compound	symmetry	theory	result
barium pernitride (BaN2)	I4/mmm	PBEsol	standard entropy at 298.15 K 82.35 J/(mol K)
calcium squarate (CaC4O4)	I41/amd	r2SCAN	phonon entropy S_ph(50 K) 18.9 J/(mol K); phonon entropy S_ph(100 K) 58.5 J/(mol K); phonon entropy S_ph(200 K) 126.0 J/(mol K); phonon entropy S_ph(298 K) 176.4 J/(mol K); phonon entropy S_ph(600 K) 288.0 J/(mol K); phonon entropy S_ph(1000 K) 385.2 J/(mol K)